| Compound | Symmetry | Functional | Result |
|---|---|---|---|
| CsCl-type LaZn | Pm$\bar{3}$m | WC | unit cell volume 50.27 Å³; number of formula units Z 1 |
| ZrNbSi | P4/nmm | r2SCAN | conventional cell volume (6 atoms) 109.0 Å³ |
| BaLa$_2$In$_2$Se$_7$ | Pbam | HSEsol | volume of the unit cell 645.4 Å³; number of atoms in the cell 24 |
| Sc2AlBiO6 | R3 | PBEsol | volume of the unit cell (hexagonal axes, Z = 3) 344.9 Å³ |